| formula | space group | functional | enthalpy of formation [eV atom⁻¹] |
|---|---|---|---|
| BaCu<sub>3</sub>AsS | P3m1 | r2SCAN meta-GGA | -0.7 |
| RbHSeO<sub>3</sub> | P1 | r2SCAN meta-GGA | -1.3 |
| Li<sub>4</sub>Si<sub>2</sub>B<sub>2</sub>O<sub>9</sub> | P1 | r2SCAN meta-GGA | -2.7 |
| Cs<sub>2</sub>HgFeCl<sub>6</sub> | Fm-3m | r2SCAN+rVV10 | -1.6 |
| YP<sub>12</sub>I<sub>3</sub> | P-1 | r2SCAN+rVV10 | -0.4 |
| KCrO<sub>2</sub> (potassium chromite) | Fd-3m | r2SCAN meta-GGA | -2.0 |
| TiRhGe | Pnma | r2SCAN meta-GGA | -0.8 |
| Y2Ru2I | P63/mmc | r2SCAN+rVV10 | -0.6 |
| W3B8 | Fmmm | r2SCAN meta-GGA | -0.2 |
| Sr<sub>2</sub>PtGa | R3m | r2SCAN meta-GGA | -0.7 |
| LuSiS | P4/nmm | r2SCAN meta-GGA | -1.4 |
| Zn<sub>2</sub>SO | P4/mmm | revPBE | -0.7 |